Calculations on InBNP [Cm] with PET-MAD-S 1.6 (machine-learned potential) yield a unit cell volume (Z = 4) of 253.0 Å³ and a volume per atom of 15.81 Å³.
Calculations on LiAlSi$_2$O$_6$ [P1] with r²SCAN+D4 yield a unit cell volume (20 atoms) of 293.0 Å³ and a volume per atom of 14.65 Å³.
With PET-OMat-S (machine-learned potential), we obtain for HfZr$_3$S$_8$ (hafnium zirconium sulfide) [Cmmm] (remark: doubtful: it relaxed to a cell whose proportions differ from the given one's by over 8%) a unit cell volume (24 atoms) of 489.2 Å³.
Calculations on half-Heusler HfNiSn with B3LYP yield a unit cell volume of 231.7 Å³ and a number of formula units Z of 4.
With SevenNet-l3i5+D3(BJ) (machine-learned potential), we obtain for Mg$_2$LaTaO$_6$ (magnesium lanthanum tantalum oxide) [C2/m] a unit cell volume of 268.5 Å³ and a number of formula units Z of 2.
With DFT (r2SCAN), we obtain for NiGa2ZrN4 [Cm] a unit cell volume (48 atoms) of 556.8 Å³.
Calculations on TiVPbC (titanium vanadium lead carbide) [P$\bar{3}$m1] with DFT (r2SCAN) yield a unit cell volume (Z = 2) of 119.8 Å³.
With PET-OMat-S (machine-learned potential), we obtain for the Sr-Cd-Au compound Sr$_2$CdAu [Amm2] a unit cell volume of 262.5 Å³ and a number of atoms in the cell of 8.
Calculations on CaPd$_2$SiP [I4mm] with SevenNet-l3i5 (machine-learned potential) yield a unit cell volume of 172.9 Å³ and a number of atoms in the cell of 10.
Calculations on Pt3Au [I4/mmm] with DFT (r2SCAN) yield a unit cell volume (8 atoms) of 126.4 Å³.
With vdW-DF3-opt2, we obtain for C$_3$H$_5$N$_3$O$_8$ [Cmc2$_1$] a unit cell volume of 754.0 Å³, a number of formula units Z of 4 and a volume per atom of 9.921 Å³.
With DFT (r2SCAN), we obtain for bcc Sb a unit cell volume (2 atoms) of 53.60 Å³.
Calculations on TaFeB [Pnma] with DFT (r2SCAN) yield a unit cell volume (Z = 4) of 133.7 Å³.
With DFT (r2SCAN), we obtain for RbHg$_2$AsSe [I$\bar{4}$m2] a unit cell volume of 341.6 Å³ and a number of atoms in the cell of 10.
Calculations on Zr$_2$VTe$_6$ (zirconium vanadium telluride) [C2/m] with r²SCAN+rVV10 yield a unit cell volume (Z = 2) of 527.6 Å³.
With PET-MAD-S 1.6 (machine-learned potential), we obtain for Cd2HgS2Te [Imm2] a unit cell volume of 342.1 Å³, a number of atoms in the cell of 12 and a volume per atom of 28.51 Å³.